Calculated properties

crystal & symmetry & method & Au 5d partial density of states at the Fermi level per eV per Au atom & Sn 5s partial density of states at the Fermi level per eV per Sn atom & Sn 5p partial density of states at the Fermi level per eV per Sn atom \\
\hline
SnAu5Mg4 & No. 123 & r²SCAN & 0.050 & 0.078 & 0.41 \\